Simulation summary

Sb₂AsTe in R-3m; r2SCAN; volume of the conventional unit cell (hexagonal axes) 332.4 Å³; number of atoms in the cell 12; volume per atom 27.70 Å³
ScMn₄C₃ in P4/mmm; r2SCAN; volume of the unit cell 82.56 Å³; number of formula units Z 1; volume per atom 10.32 Å³
Sc₂OTe₂ in C2/m; r2SCAN; volume of the conventional unit cell (Z = 4) 486.0 Å³; volume per atom 24.30 Å³
LaPd₄Zn in Cmmm; PET-OMat-S (machine-learned potential); unit cell volume (12 atoms) 222.3 Å³
VSi in Fm-3m; CHGNet 0.3.0 (machine-learned potential); cell volume V 117.8 Å³; number of atoms in the cell 8
ZnBeSn₂N₄ in I-4; r2SCAN; unit cell volume (Z = 2) 194.9 Å³
Ta₂Co in I4/mcm; PBE; unit-cell volume 186.8 Å³; number of formula units Z 4; volume per atom 15.57 Å³
phase II caesium nitrate; LDA; cell volume V 702.4 Å³; number of atoms in the cell 45
In4NP3 in P3m1; r2SCAN; cell volume (Z = 1) 184.6 Å³
InGa₅Te₃Se₃ in Cm; rVV10; conventional cell volume 704.0 Å³; number of atoms in the cell 24
Na₃Sc₃TiTe₈ in R-3m; r2SCAN+rVV10; unit cell volume (hexagonal axes) 1328 Å³; number of formula units Z 3
TaIr in Pm-3m; PET-OMat-S (machine-learned potential); volume of the conventional unit cell 33.20 Å³; number of formula units Z 1; volume per atom 16.60 Å³
NaLi₂AsO₄ in Pmn2₁; r2SCAN; unit cell volume 182.1 Å³; number of formula units Z 2
Sr2Ca2Mg2AsP3 in Cm; HISS; cell volume V (20 atoms) 503.8 Å³; volume per atom 25.19 Å³
ordered TaAl₀.₅Ga₀.₅B in Pm; LDA; unit cell volume 72.62 Å³; number of atoms in the cell 6
LiIn in Pm-3m; PBE+D3(BJ); unit cell volume 36.61 Å³; number of formula units Z 1; volume per atom 18.30 Å³
MgGaAlSeS₂Te in P1; r2SCAN+SOC; volume of the unit cell 179.1 Å³; number of atoms in the cell 7; volume per atom 25.58 Å³
Ba₃Ni₂C₆ in R-3m; r2SCAN+rVV10; cell volume V (hexagonal axes, Z = 3) 662.3 Å³
La₈Y₂Mg in C2/m; r2SCAN; unit cell volume (Z = 2) 794.2 Å³
BaSrTe₄ in P4/nbm; PBE; unit-cell volume 449.0 Å³; number of formula units Z 2
ordered Ba₀.₂Sr₀.₈O in R-3m; r2SCAN; unit-cell volume (hexagonal axes) 538.5 Å³; number of atoms in the cell 30
Ge₂Sb₂Te₄S in P-3m1; HSE06+D3; volume of the conventional unit cell 239.2 Å³; number of formula units Z 1
TeSe in Imma; PET-MAD-S 1.6 (machine-learned potential); volume of the conventional unit cell (Z = 8) 441.2 Å³; volume per atom 27.58 Å³
Pd3Se6S2 in R-3; r2SCAN; conventional cell volume (hexagonal axes, Z = 3) 678.1 Å³
LiZn₂GaO₄ in I-42m; PET-MAD-S 1.6 (machine-learned potential); unit cell volume 180.4 Å³; number of formula units Z 2
Bi₃GaSe₆ in R-3m; r2SCAN+rVV10; unit cell volume (hexagonal axes) 783.3 Å³; number of formula units Z 3
LiYSn₂ in I4/mmm; HSE06; volume of the conventional unit cell (8 atoms) 191.3 Å³
Mg₃V₂Ga in Fd-3m; PBE; unit cell volume (Z = 16) 1821 Å³
L12 UIr₃; r2SCAN; unit cell volume (4 atoms) 65.17 Å³
MoSTe in R3m; PET-OMAD-S+D3(BJ) (machine-learned potential); unit cell volume (hexagonal axes) 171.0 Å³; number of atoms in the cell 9; volume per atom 19.00 Å³
B2 AlRu in Pm-3m; PET-MAD-S 1.6 (machine-learned potential); cell volume 26.48 Å³; number of formula units Z 1
Rb₂CrF₄ in P2₁/c; r2SCAN+U+rVV10; unit cell volume 255.6 Å³; number of formula units Z 2